Calculated properties

| crystal | symmetry | method | remark | result |
|---|---|---|---|---|
| Ta3Cr3C2N4 | P3m1, #156 | GGA-PBEsol | another spin order may be lower | magnetic moment 5.32 μB per formula unit |
| ZrW | R-3m, #166 | r²SCAN | the magnetic order is undecided | magnetic moment 0.09 μB/formula unit |
| Li2ZnGeO4 | Pc | r2SCAN+rVV10 | - | net moment 0.00 μB per formula unit |
| Lu2NiZn | Fm-3m, #225 | r²SCAN | - | net magnetic moment per formula unit 0.00 μB |